compound & symmetry & case & theory & result \\
\hline
LiH2SeI & Pmma & - & r2SCAN shifted to the HSE06 gap + spin-orbit coupling & direct-transition absorption onset at α = 1 × 10⁴ cm⁻¹ 4.41 eV; computed energy difference ΔE (absorption onset minus band gap) 0.32 eV; direct-transition absorption onset at α = 10 × 10⁴ cm⁻¹ 4.70 eV; α$_{dir}$(589 nm) 0.00 per μm; maximum theoretical PV efficiency for a 0.5-micrometer-thick absorber (direct absorption only) 0.0 % \\
Ca$_{4}$DyO$_{10}$B$_{3}$ & Cm & at 300 K & r2SCAN meta-GGA & C$_{V}$/V 2.31 MJ/(m³ K) \\
Cr$_{3}$Se$_{3}$S & Cm & - & r2SCAN meta-GGA & average on-site IFC (Cr) 135 N/m; average on-site IFC (Se) 116 N/m; average on-site IFC (S) 128 N/m \\
LaPdAl3 & I4mm & Al and Pd on each other's sites, charge: 0 & r2SCAN meta-GGA & E$_{f}$ (close antisite pair) 0.11 eV \\